Crystal; Symmetry; Method; Result
ordered LiMg0.8Hg0.2; P2/m, no. 10; DFT-r2SCAN; "unit-cell volume (10 atoms) 197.6 Å³; volume per atom 19.76 Å³"
Ba3FeO5; Ibam, no. 72; r²SCAN+U; "unit-cell volume 624.2 Å³; number of formula units Z 4"
Y2ScWHf3N8; C2/m; DFT-r2SCAN; "volume of the unit cell 381.6 Å³; number of atoms in the cell 30"
ScAsO4; Cmmm; vdW-DF3-opt2; "conventional cell volume 130.2 Å³; number of atoms in the cell 12"